Simulation summary

cubic Cd$_{3}$BeSe$_{4}$ (space group No. 215); r²SCAN and r²SCAN+rVV10; highest LO frequency of the IR-active modes: 446 cm⁻¹
Zr2TiSnO8 (space group P2); r2SCAN; highest LO frequency of the IR-active modes: 788 cm⁻¹
orthorhombic Na$_{2}$AgSb (space group No. 63); r²SCAN and r²SCAN+rVV10; highest LO frequency of the IR-active modes: 218 cm⁻¹
orthorhombic CuC$_{2}$N$_{3}$ (space group No. 63); r²SCAN and r²SCAN+rVV10; highest LO frequency of the IR-active modes: 2394 cm⁻¹
rhombohedral K$_{2}$Zr$_{3}$OF$_{12}$ (space group No. 166); r2SCAN; highest LO frequency of the IR-active modes: 688 cm⁻¹